Simulation summary

[PBEsol+DMFT] tetragonal Co1 Mo1 Nb2 (space group P4/mmm, #123), +3.6% uniaxial strain along [001]: Sommerfeld coefficient γ = 15.200 mJ/(mol K²)
[PBEsol+DMFT] Na2AlNiO4 (space group P2/m), at 4 GPa (remark: not the ground state): Sommerfeld coefficient γ = 43.440 mJ/(mol K²)
[PBEsol+DMFT] orthorhombic B1 Ni2 Pd1 (space group Cmcm, #63): Sommerfeld coefficient γ = 7.536 mJ/(mol K²)
[PBEsol+DMFT] tetragonal Ag2 Cu2 Rh3 (space group I4mm, #107): Sommerfeld coefficient γ = 21.476 mJ/(mol K²)
[PBEsol+DMFT] trigonal Co1 P4 Pt1 W2 (space group P3̄m1, #164), on the lattice of CoNiW2P4: Sommerfeld coefficient γ = 6.496 mJ/(mol K²)
[PBEsol+DMFT] tetragonal Co1 Ta2 W2 (space group I4/mmm, #139) (remark: not the ground state): Sommerfeld coefficient γ = 23.470 mJ/(mol K²)
[PBEsol+DMFT] trigonal Ag4 Co1 Cu3 (space group P3m1, #156), -0.75% biaxial strain in the (10-10) plane: Sommerfeld coefficient γ = 78.776 mJ/(mol K²)
[PBEsol+DMFT] HfNb2Si2C5 (space group P3m1): Sommerfeld coefficient γ = 9.59 mJ/(mol K²)
[PBEsol+DMFT] RhNiCu (space group P3m1): Sommerfeld coefficient γ = 23.151 mJ/(mol K²)
[PBEsol+DMFT] orthorhombic Fe1 Ge1 Ta1 (space group Pnma, #62): Sommerfeld coefficient γ = 8.403 mJ/(mol K²)
[PBEsol+DMFT] orthorhombic Ag1 Co7 (space group Fmm2, #42): Sommerfeld coefficient γ = 158.32 mJ/(mol K²)
[PBEsol+DMFT] monoclinic Al2 Co3 Pt2 Ti3 (space group C2/m, #12): Sommerfeld coefficient γ = 48.56 mJ/(mol K²)
[PBEsol+DMFT] Co4Pt3 (space group I4/mmm): Sommerfeld coefficient γ = 173.32 mJ/(mol K²)
[PBEsol+DMFT] cubic Co3 S4 V1 (space group P4̄3m, #215): Sommerfeld coefficient γ = 14.480 mJ/(mol K²)
[PBEsol+DMFT] orthorhombic Pd3 Zn1 (space group Pmmm, #47): Sommerfeld coefficient γ = 3.056 mJ/(mol K²)
[PBEsol+DMFT] 3R-NbS₂ (space group R3m, #160), -1% biaxial strain in the (0001) plane: Sommerfeld coefficient γ = 7.053 mJ/(mol K²) [lab value: unstrained NbS2 (2H, P63/mmc): Sommerfeld coefficient 18 mJ/(mol K²) (approximate value)]
[PBEsol+DMFT] Sc6FeAl2 (space group P-62m): Sommerfeld coefficient γ = 16.551 mJ/(mol K²)
[PBEsol+DMFT] cubic Al1 Fe2 Hf1 (space group Fm3̄m, #225): Sommerfeld coefficient γ = 24.636 mJ/(mol K²)
[PBEsol+DMFT] Ag1 In1 Ti1, film, in (112̄0) orientation,, about 9 Å thick, with Hg for the outermost Ag: Sommerfeld coefficient γ = 9.864 mJ/(mol K²)
[PBEsol+DMFT] monoclinic Ag2 Cu1 Ni1 Sn4 (space group C2/m, #12): Sommerfeld coefficient γ = 7.080 mJ/(mol K²)
[PBEsol+DMFT] cubic Ni3 W1 (space group Pm3̄m, #221): Sommerfeld coefficient γ = 29.892 mJ/(mol K²)
[PBEsol+DMFT] monoclinic Se3 V2(0 1 0) (space group Cm, #8), 15.5 Å film: Sommerfeld coefficient γ = 14.330 mJ/(mol K²)
[PBEsol+DMFT] orthorhombic Al1 Ti6 W5 (space group Immm, #71), -1.5% uniaxial strain along [100]: Sommerfeld coefficient γ = 35.87 mJ/(mol K²)
[PBEsol+DMFT] rhombohedral Al2 Co1 Ni2 (space group R3̄m, #166): Sommerfeld coefficient γ = 14.690 mJ/(mol K²)